First-principles data

orthorhombic ScCl2F in No. 71 | r2SCAN+rVV10 | total magnetic moment 0.00 μB per formula unit
calcium ferrite-type CaAl2O4 | r²SCAN | total magnetic moment 0.00 μB per formula unit